Simulation summary

W3MnB4 (space group Pmm2)
functional: r2SCAN meta-GGA
CIE 1976 lightness: 79
CIELAB a* (+ red, − green): 0.00
colour coordinate b*: 2
chroma (C*ab): 2